Calculated properties

Sn2Ge8S2Te7Se (Pm) by PET-OMat-S (machine-learned potential) → cell volume V (20 atoms) 549.6 Å³